Computed values

CdAuSn in F-43m by SevenNet-0 (machine-learned potential) => conventional cell volume 295.0 Å³, number of formula units Z 4
NOCl in P21/c by optB86b-vdW => conventional cell volume (12 atoms) 225.4 Å³